Calculated properties

| Crystal | Space group | Theory | Result |
|---|---|---|---|
| monoclinic Au3Ag4In2 | C2/m, no. 12 | SevenNet-l3i5 (machine-learned potential) | volume of the unit cell (18 atoms) 341.2 Å³; volume per atom 18.96 Å³ |
| ramsdellite TiO2 | Pnma | DFT (PBE) | volume of the unit cell (Z = 4) 141.1 Å³ |
| orthorhombic NbCr2C2N | Amm2, no. 38 | PET-OMat-S (machine-learned potential) | volume of the unit cell (12 atoms) 111.0 Å³ |
| hexagonal SrAg2Sn3 | P6/mmm, no. 191 | hybrid DFT (HSE06) | volume of the unit cell 158.3 Å³; number of atoms in the cell 6 |
| hexagonal YLiSi | P-62m, no. 189 | DFT (PBEsol) | volume of the unit cell 175.4 Å³; number of atoms in the cell 9; volume per atom 19.48 Å³ |
| tetragonal CuInSiTe4 | I-4, no. 82 | PBEsol+D3(BJ) | volume of the unit cell (14 atoms) 410.5 Å³ |
| purple plague (AuAl2) | Fm-3m | SevenNet-l3i5 (machine-learned potential) | volume of the unit cell 222.8 Å³; number of atoms in the cell 12 |
| tetragonal YZrSb | I4/mmm, no. 139 | DFT (r2SCAN) | volume of the unit cell (Z = 4) 305.0 Å³ |
| trigonal TaCoCr | P3m1, no. 156 | DFT (PBE) | volume of the unit cell 41.85 Å³; number of atoms in the cell 3 |
| MgSc2Ru | P4/mmm | DFT (r2SCAN) | volume of the unit cell (Z = 1) 80.71 Å³ |
| orthorhombic Ba3CaTe4 | Cmmm, no. 65 | DFT (PBEsol) | volume of the unit cell 627.4 Å³; number of formula units Z 2; volume per atom 39.21 Å³ |
| monoclinic Ni3RuGe4 | Pm, no. 6 | DFT (r2SCAN) | volume of the unit cell (8 atoms) 109.4 Å³ |
| monoclinic Si3O4 | C2, no. 5 | DFT (r2SCAN) | volume of the unit cell (154 atoms) 2147 Å³; volume per atom 13.94 Å³ |
| tetragonal LiInO2 | - | SCAN+rVV10 | volume of the unit cell 171.5 Å³; number of formula units Z 4; volume per atom 10.72 Å³ |
| fluorite-type SrCl2 | - | DFT (PBEsol) | volume of the unit cell (12 atoms) 329.4 Å³ |
| orthorhombic In5PAs4 | Imm2, no. 44 | GFN1-xTB (tight binding) | volume of the unit cell 555.1 Å³; number of formula units Z 2; volume per atom 27.76 Å³ |
| rhombohedral Sn2GeSi5 | R3m, no. 160 | DFT (PBEsol) | volume of the unit cell (hexagonal axes) 566.8 Å³; number of atoms in the cell 24 |
| tetragonal TaMnPd6 | P4/mmm, no. 123 | hybrid DFT (HSE06) | volume of the unit cell (8 atoms) 120.9 Å³ |
| pyrochlore Sc2Ge2O7 | - | PBE0 | volume of the unit cell 881.8 Å³; number of formula units Z 8 |
| 4H-Ag | - | MACE-MPA-0 (machine-learned potential) | volume of the unit cell (4 atoms) 72.10 Å³; volume per atom 18.02 Å³ |
| RbCd(CO3)F | P-6m2 | DFT (r2SCAN) | volume of the unit cell 102.1 Å³; number of atoms in the cell 7; volume per atom 14.59 Å³ |
| monoclinic IrNiCu3Al5 | Cm, no. 8 | PET-OMat-S (machine-learned potential) | volume of the unit cell 280.7 Å³; number of atoms in the cell 20 |
| tetragonal BaO2 | I4/mmm, no. 139 | WC | volume of the unit cell (Z = 2) 97.71 Å³ |
| tetragonal ThOSe | P4/nmm, no. 129 | hybrid DFT (HSE06) | volume of the unit cell 113.8 Å³; number of atoms in the cell 6; volume per atom 18.96 Å³ |